{"compound": "ScAlO3 perovskite", "space_group": "Pnma", "method": "DFT (PBEsol)", "volume of the unit cell (20 atoms) [Å³]": 185.4, "volume per atom [Å³]": 9.270}
{"compound": "Ni3P", "space_group": "I-4", "method": "DFT (PBE)", "volume of the unit cell [Å³]": 351.7, "number of atoms in the cell": 32}